r²SCAN predicts that the (010) surface of SrZnTi2O6 (space group C2/c) (ending in Zn over 2 O and Sr, from the bulk band edges) has a surface ionisation energy of 6.03 eV.